DFT results

Crystal & Space group & System & Functional & Longest center-to-vertex distance in the F coordination polyhedron [Å] & Relative volume variation [%] \\
\hline
EuMnSbF & Pmmn & at 1.5 GPa & PBEsol & 2.477 & -2.454 \\